Simulation summary

| Compound | Space group | Method | Result |
|---|---|---|---|
| HgZn₃Se₄ | #156 | PET-OMat-S+D3(BJ) (machine-learned potential) | unit cell volume 194.3 Å³; number of formula units Z 1; volume per atom 24.28 Å³ |
| Ca₃TeSe₂ | #63 | DFT (r2SCAN) | cell volume 712.6 Å³; number of atoms in the cell 24; volume per atom 29.69 Å³ |
| Sr2CaSnS4 | P2/m | r2SCAN+rVV10 | cell volume 204.6 Å³; number of atoms in the cell 8; volume per atom 25.57 Å³ |
| SbBO₄ | #82 | hybrid DFT (HSE06) | unit-cell volume (Z = 2) 161.4 Å³ |
| Y2ScHfAs4 | P2/m | DFT (r2SCAN) | unit-cell volume (8 atoms) 177.2 Å³ |
| ZrTi₃ | #63 | DFT (r2SCAN) | volume of the unit cell 301.9 Å³; number of formula units Z 4 |
| ScRu₂Pd₂Al₃ | #115 | DFT (r2SCAN) | cell volume V (8 atoms) 114.6 Å³ |
| Ti₂CrCo₃ | #194 | DFT (PBE) | volume of the conventional unit cell (12 atoms) 149.3 Å³ |
| In2GeSe | I-42d | r2SCAN+rVV10 | unit-cell volume 466.9 Å³; number of atoms in the cell 16 |
| Pb₄MgTe₂SSe₂ | #107 | DFT (r2SCAN) | cell volume (Z = 2) 602.6 Å³ |
| HfTaS₃Se | #156 | r2SCAN+D3(BJ)-ATM | unit-cell volume (Z = 1) 130.2 Å³ |
| Fr8CmO6 | P-1 | r2SCAN+rVV10 | cell volume V (15 atoms) 446.6 Å³ |
| C₃N₄ | #176 | r2SCAN+rVV10 | unit cell volume 85.68 Å³; number of formula units Z 2 |
| La₃AlS | #221 | optB88-vdW | conventional cell volume (Z = 1) 164.2 Å³ |
| GaAl₄N₂As₃ | #119 | PET-OMat-S (machine-learned potential) | volume of the unit cell (20 atoms) 346.4 Å³ |
| tetragonal rutile SnO₂ | - | DFT (PBEsol) | unit cell volume (Z = 2) 73.13 Å³; volume per atom 12.19 Å³ |
| NaH | #225 | DFT (r2SCAN) | unit cell volume 111.0 Å³; number of formula units Z 4 |
| Cr3Si-type Nb₃Pt | - | PET-OMat-S (machine-learned potential) | unit-cell volume 140.6 Å³; number of formula units Z 2 |
| Al₃BAs₃P | #8 | GFN1-xTB (tight binding) | unit cell volume (Z = 2) 305.8 Å³; volume per atom 19.11 Å³ |
| TiRuGe | #187 | DFT (PBEsol) | conventional cell volume 44.15 Å³; number of atoms in the cell 3 |
| LaTi₂SbO₆ | #8 | MACE-MPA-0 (machine-learned potential) | cell volume V (Z = 2) 262.8 Å³ |
| L12 La₃In | #221 | r2SCAN+D3(BJ) | cell volume (Z = 1) 127.7 Å³; volume per atom 31.92 Å³ |
| InYN2 | R3m | BLYP | volume of the unit cell (hexagonal axes, 12 atoms) 214.7 Å³ |
| L12 PtCu₃ | - | DFT (PBE) | volume of the conventional unit cell 51.84 Å³; number of atoms in the cell 4 |